Calculated properties

Formula & Space group & Method & Result \\
\hline
NaLaTi2O6 & P4/mmm & DFT-PBEsol & cell volume (10 atoms) 115.4 Å³; volume per atom 11.54 Å³ \\
BaBeO2 & No. 167 & HSEsol & unit-cell volume (hexagonal axes, 72 atoms) 1063 Å³ \\
lonsdaleite silicon & - & SCC-DFTB (tight binding) & cell volume V 81.48 Å³; number of atoms in the cell 4 \\
Ba2AlSn2F11 & No. 145 & DFT-r2SCAN & unit cell volume 774.2 Å³; number of atoms in the cell 48 \\